First-principles data

Q: What does r²SCAN's bands fitted to HSE06's (with spin-orbit coupling) give for AsP₃Sn₂Zn₂ (C2)?
A: The HSE06+SOC band gap of the bands used is 1.37 eV.

Q: What does r²SCAN's bands fitted to HSE06's (with spin-orbit coupling) give for BiScTe₃ (Pnma) (temperature: 600, bands: hse06, carriers: holes, doping: 19)?
A: The HSE06+SOC band gap of the bands used is 0.67 eV.

Q: What does r²SCAN's bands fitted to HSE06's (with spin-orbit coupling) give for CaLiN (Pnma)?
A: The HSE06+SOC band gap of the bands used is 2.43 eV.

Q: What does r²SCAN's bands fitted to HSE06's (with spin-orbit coupling) give for chalcopyrite CuGaSe₂ (temperature: 300, bands: hse06, carriers: electrons, doping: 19)?
A: The HSE06+SOC band gap of the bands used is 1.31 eV.

Task: estimate the r²SCAN's bands fitted to HSE06's (with spin-orbit coupling) result for NbP₂S₈ (P4̄n2).
Answer: HSE06+SOC band gap of the bands used 2.52 eV

Task: estimate the r²SCAN's bands fitted to HSE06's (with spin-orbit coupling) result for Ag₂CdGeS₄ (Pna2₁).
Answer: HSE06+SOC band gap of the bands used 2.02 eV